{"formula": "diiron arsenide (Fe₂As)", "sg": "P4/nmm", "xc": "PBEsol", "remark": "in its own antiferromagnetic order", "net moment [μB/atom]": 0.00}
{"formula": "ZrHf₄N₅", "sg": "I4/m", "xc": "r²SCAN", "energy of formation [eV/atom]": -1.90}
{"formula": "C₁₇H₁₆N₄", "sg": "Pc", "xc": "r²SCAN+rVV10 shifted to the HSE06 gap", "calculated onset above band gap [eV]": 0.07, "onset of direct absorption at 10 per μm [eV]": 1.96}
{"formula": "GaZn₃AgS₅", "sg": "P1", "case": "antisite Zn on the Ga sublattice (Zn_Ga), Wyck. 1a, frac. coords. 0.01 0.19 0.6, most defect-favoring growth limit", "xc": "r²SCAN with HSE06 band edges", "remark": "further charges may be stable", "formation energy with Fermi level at valence band top (charge +1) [eV]": 0.91, "formation energy with Fermi level at valence band top (charge -1) [eV]": 1.35}
{"formula": "Y₃Ga₅O₁₂ garnet", "lab value": "refractive index = 1.919 (at 589 nm)", "xc": "revPBE+D3", "remark": "of the electrons alone, at long wavelengths", "refractive index": 2.03, "birefringence": 0.000}
{"formula": "Lu₄P₃Sb", "sg": "Cmmm", "xc": "PBEsol", "remark": "without LO-TO splitting", "top optical phonon [cm-1]": 309}
{"formula": "CsIn4I5", "sg": "I4/m", "xc": "r²SCAN", "lattice constant a [Å]": 11.30, "lattice constant c [Å]": 7.197, "density [g/cm³]": 4.435, "mean distance to the nearest neighbour [Å]": 3.401}
{"formula": "Cd4ZnS4Te", "sg": "R3m", "case": "(11-20) surface, 8.3 Å film", "xc": "r²SCAN", "surface energy [J/m2]": 0.29}
{"formula": "Ti₂ZrPb₃O₉", "sg": "Pmm2", "case": "(110) facet, terminated by a half-occupied layer of O over PbTiO, 2 O and PbZrO", "xc": "r²SCAN", "surface energy [J/m2]": 0.83}
{"formula": "quicklime (CaO)", "sg": "P6₃/mmc", "lab value": "CaO (Fm-3m): electronic permittivity = 3.28 (square of refractive index, labelled sodium D line); CaO (lime, rock-salt, Fm-3m): refractive index = 1.833 (at 656 nm)", "xc": "r²SCAN shifted to the HSE06 gap", "refractive index at long wavelengths": 1.83, "electronic permittivity": 3.34, "refractive index at 589 nm": 1.86, "birefringence at long wavelengths": 0.003, "birefringence at 589 nm": 0.004, "Abbe number": 42}
{"formula": "Ti₄CP₂N", "sg": "P-3m1", "xc": "r²SCAN", "nearest neighbours (Ti–N) [Å]": 2.15, "nearest neighbours (Ti–C) [Å]": 2.17, "nearest neighbours (Ti–P) [Å]": 2.49}
{"formula": "MoInMnF₆", "sg": "P-31c", "xc": "r²SCAN+U", "electron density of states mass [m_e]": 1.3, "effective density of conduction states at 300 K [per cm³]": 3.8e+19, "distance to the next conduction band of its spin [eV]": 0.30, "distance to the conduction bottom of the other spin [eV]": 0.32, "hole mass [m_e]": 3.3, "hole density of states mass [m_e]": 3.1}
{"formula": "calcium triphosphide (CaP₃)", "sg": "P-1", "xc": "r²SCAN + SOC", "remark": "The undoped crystal's own electrons and holes change the coefficient by 10 μV/K or more up to 10¹⁹ per cm³ at 300 K, up to 10²⁰ at 600 K and up to 10²⁰ at 900 K, and the second set's often at heavier doping and lower temperature too. Those values, of which some even have their sign reversed, hang on the gap, and on giving electrons and holes the same relaxation time. r2SCAN usually makes a gap too narrow. HSE06 gives these bands a gap of 0.33 eV", "undoped Seebeck coefficient (300 K) [μV/K]": 11, "undoped Seebeck coefficient (600 K) [μV/K]": 2, "undoped Seebeck coefficient (900 K) [μV/K]": -6}
{"formula": "HgCdSSe", "sg": "P3m1", "case": "neutral Se vacancy defect (Vac_Se) (site 2 of 3), 36 atoms/cell", "xc": "r²SCAN+D4", "calculated widest gap near the Fermi level [eV]": 0.488, "calculated gap between filled and empty levels [eV]": 0.488}
{"formula": "Ga₃Ni₄", "sg": "R-3", "xc": "r²SCAN", "nearest neighbours (Ni–Ga) [Å]": 2.43, "nearest neighbours (Ni–Ni) [Å]": 2.48}
{"formula": "BaSiP₂O₈", "sg": "C2/m", "case": "substitutional K on the Ba site (K_Ba)", "xc": "r²SCAN with HSE06 band edges", "remark": "further charges may be stable", "emission width at 300 K (electron capture at charge 0) [eV]": 0.82}
{"formula": "Ga₃Mn₂", "sg": "P4/m", "xc": "r²SCAN", "elastic constant (C11) [GPa]": 161, "elastic constant (C12) [GPa]": 40.3, "elastic constant (C13) [GPa]": 62.5, "elastic constant (C33) [GPa]": 160, "elastic constant (C44) [GPa]": 64.9, "elastic constant (C66) [GPa]": 57.9}
{"formula": "WTa₄", "sg": "I4/m", "xc": "r²SCAN", "volume [Å³/atom]": 17.6}
{"formula": "chromium mononitride (CrN)", "sg": "Immm", "case": "(101) facet, terminated by N over Cr", "xc": "r²SCAN", "moment within spheres of topmost atoms (Cr) [μB]": 1.85}
{"formula": "Pd₂NiHf", "sg": "P4/mmm", "xc": "r²SCAN", "mean Bader charge (Hf) [e]": 1.78, "mean Bader charge (Ni) [e]": -0.32, "mean Bader charge (Pd) [e]": -0.73}
{"formula": "PtCs₃P₂", "sg": "C2/c", "xc": "r²SCAN+rVV10", "remark": "elastically unstable", "elastic constant (C46) [GPa]": -3.1}
{"formula": "YAgNa₂Cl₆", "sg": "R3", "xc": "r²SCAN+rVV10", "electrons per atom (filled shells, Ag 4d)": 9.9, "band centre from the valence band top (filled shells, Ag 4d) [eV]": -1.26, "electrons per atom (filled shells, Y 4d)": 1.6, "electrons per atom (filled shells, Cl 3p)": 5.6, "band centre from the valence band top (filled shells, Cl 3p) [eV]": -2.26}
{"formula": "Tutton salt Tl₂Mg(SeO₄)₂·6H₂O", "xc": "r²SCAN", "electron mass (at 24° from the normal to the bc plane) [m_e]": 0.88, "electron mass (at 5° from [10−1]) [m_e]": 1.0, "electron mass (along b) [m_e]": 2.6}
{"formula": "Pr3TaO7", "sg": "Cmcm", "xc": "r²SCAN", "remark": "has imaginary modes", "most imaginary phonon frequency [cm-1]": -73, "highest phonon frequency [cm-1]": 857}